First-principles data

Cs2CdTiS4 [Fddd]; r²SCAN+rVV10; cell volume V (Z = 8) 2024 Å³; volume per atom 31.63 Å³
La₃BeAlO₇ [P6₃]; r²SCAN+U; cell volume V (24 atoms) 317.0 Å³
ZnIn2GeO6 [P-3m1]; r²SCAN+D3(BJ); cell volume V 123.8 Å³; number of formula units Z 1
Mn2Cu3Ni3 [P-4m2]; LDA; cell volume V (8 atoms) 86.66 Å³
lautite (CuAsS); PBEsol; cell volume V 226.3 Å³; number of atoms in the cell 12; volume per atom 18.86 Å³
CdZnS2 [P3m1]; PBEsol; cell volume V 175.8 Å³; number of formula units Z 2; volume per atom 21.98 Å³
LiNi [R3̄m]; MS0; cell volume V (hexagonal axes, 18 atoms) 220.0 Å³
SrSnO2 [Pmmn]; WC; cell volume V (8 atoms) 163.3 Å³